- Co3ErSi2 [#194]: r²SCAN unit cell volume 472.7 Å³, number of atoms in the cell 36
- Co$_6$Al [R$\bar{3}$, rhombohedral]: MEAM (force field) unit cell volume (hexagonal axes) 243.5 Å³, number of atoms in the cell 21